{"formula": "beta′-Mg9Si5", "xc": "r2SCAN", "average vibrational frequency of the magnesium atoms [cm⁻¹]": 206, "average vibrational frequency of the silicon atoms [cm⁻¹]": 240}
{"formula": "Mg2ZnWN4", "sg": "I-42m", "xc": "r2SCAN", "average vibrational frequency of the magnesium atoms [cm⁻¹]": 330, "average vibrational frequency of the zinc atoms [cm⁻¹]": 164, "average vibrational frequency of the tungsten atoms [cm⁻¹]": 200, "average vibrational frequency of the nitrogen atoms [cm⁻¹]": 556}
{"formula": "half-Heusler TiPtSn", "xc": "r2SCAN", "average vibrational frequency of the titanium atoms [cm⁻¹]": 230, "average vibrational frequency of the platinum atoms [cm⁻¹]": 124, "average vibrational frequency of the tin atoms [cm⁻¹]": 154}
{"formula": "CuAu-ordered GaAs0.5P0.5", "sg": "P-4m2", "xc": "r2SCAN", "average vibrational frequency of the gallium atoms [cm⁻¹]": 179, "average vibrational frequency of the arsenic atoms [cm⁻¹]": 194, "average vibrational frequency of the phosphorus atoms [cm⁻¹]": 311}
{"formula": "ZnGeF4", "sg": "P-1", "xc": "r²SCAN+rVV10", "average vibrational frequency of the zinc atoms [cm⁻¹]": 177, "average vibrational frequency of the germanium atoms [cm⁻¹]": 173, "average vibrational frequency of the fluorine atoms [cm⁻¹]": 280}
{"formula": "WCoP2", "sg": "P63/mmc", "xc": "r2SCAN", "average vibrational frequency of the tungsten atoms [cm⁻¹]": 157, "average vibrational frequency of the cobalt atoms [cm⁻¹]": 207, "average vibrational frequency of the phosphorus atoms [cm⁻¹]": 346}
{"formula": "Y(CN2)F", "sg": "Cmcm", "xc": "r2SCAN", "average vibrational frequency of the yttrium atoms [cm⁻¹]": 173, "average vibrational frequency of the carbon atoms [cm⁻¹]": 888, "average vibrational frequency of the nitrogen atoms [cm⁻¹]": 601, "average vibrational frequency of the fluorine atoms [cm⁻¹]": 289}
{"formula": "LaPtAlO6", "sg": "P312", "xc": "r2SCAN", "average vibrational frequency of the lanthanum atoms [cm⁻¹]": 101, "average vibrational frequency of the platinum atoms [cm⁻¹]": 199, "average vibrational frequency of the aluminum atoms [cm⁻¹]": 379, "average vibrational frequency of the oxygen atoms [cm⁻¹]": 432}
{"formula": "Sr3US6", "sg": "R-3c", "xc": "r²SCAN+rVV10", "average vibrational frequency of the strontium atoms [cm⁻¹]": 108, "average vibrational frequency of the uranium atoms [cm⁻¹]": 131, "average vibrational frequency of the sulfur atoms [cm⁻¹]": 209}
{"formula": "Na5Pr4Ge4O16F", "sg": "I-4", "xc": "r2SCAN", "average vibrational frequency of the sodium atoms [cm⁻¹]": 153, "average vibrational frequency of the praseodymium atoms [cm⁻¹]": 149, "average vibrational frequency of the germanium atoms [cm⁻¹]": 302, "average vibrational frequency of the oxygen atoms [cm⁻¹]": 421, "average vibrational frequency of the fluorine atoms [cm⁻¹]": 238}
{"formula": "Cr(BF4)2", "sg": "C2/c", "xc": "r²SCAN+U", "average vibrational frequency of the chromium atoms [cm⁻¹]": 212, "average vibrational frequency of the boron atoms [cm⁻¹]": 896, "average vibrational frequency of the fluorine atoms [cm⁻¹]": 365}
{"formula": "Sc2SnTe4", "sg": "C2/m", "xc": "r²SCAN+rVV10", "average vibrational frequency of the scandium atoms [cm⁻¹]": 177, "average vibrational frequency of the tin atoms [cm⁻¹]": 74, "average vibrational frequency of the tellurium atoms [cm⁻¹]": 95}